C2H6ClCuN7 in P21/c was studied in r²SCAN+rVV10, where its electron effective mass along an axis tilted 22 degrees from [101] equals 21 m₀ and its electron effective mass along the b axis equals 30 m₀.
Li4Fe2O5 in Cmmm was studied in r²SCAN+U, where its electron effective mass along the b axis equals 5.2 m₀ and its electron effective mass me* along the a direction equals 6.2 m₀.
copper(II) carbodiimide in Cmcm was studied in r2SCAN, where its electron effective mass along c equals 0.33 m₀ and its electron effective mass me* along the a direction equals 1.3 m₀.
TlPb2CeBr8 in P2/m was studied in r²SCAN+U, where its conduction-band effective mass along the [101] axis equals 9.6 m₀ and its electron effective mass along an axis tilted 4 degrees from [10−1] equals 40 m₀.
SrMnGe in P4/nmm was studied in r2SCAN, where its me* in the ab plane equals 0.34 m₀ and its electron effective mass along c equals 1.8 m₀.
Within r²SCAN+rVV10, K2CaPaS4 in P2/m is found to have an electron effective mass along an axis tilted 2 degrees from [101] of 2.5 m₀, an electron effective mass along the b axis of 3.5 m₀ and an electron effective mass along an axis tilted 2 degrees from [10−1] of 12 m₀.
AgC2N5 in P21/c was studied in r2SCAN, where its electron effective mass along the b axis equals 7.7 m₀, its conduction-band effective mass at 4° from the a axis equals 8.9 m₀ and its electron m* at 4° relative to the a–b plane normal equals 15 m₀.
Li2CdCoF6 in R3 was studied in r²SCAN+U, where its me* in the ab plane equals 0.58 m₀ and its electron effective mass along c equals 0.57 m₀.
Within r²SCAN+rVV10, C25H32F6NO2PRu in P1 is found to have an effective mass of electrons at an angle of 3° to the crystallographic b axis of 1.5 m₀ and a mn* at 5° to the bc-plane normal of 5.6 m₀.
Sr2SnSe5 in P21212 was studied in r²SCAN+rVV10, where its electron effective mass me* along the a direction equals 0.25 m₀, its electron effective mass along c equals 0.53 m₀ and its electron effective mass along the b axis equals 0.79 m₀.
C22H28F2O9 in C2 was studied in r²SCAN+rVV10, where its electron effective mass along the b axis equals 0.86 m₀.
RbUO3F in P21/m was studied in r2SCAN, where its electron effective mass along the b axis equals 12 m₀ and its electron m* at 19° relative to the a–b plane normal equals 43 m₀.